First-principles data

| compound | space group | theory | lattice constant a [Å] | experimental value |
|---|---|---|---|---|
| Sr(NO3)2 | Pa-3 | revPBE | 8.128 | a = 7.83 Å (G2_1 type, cubic) |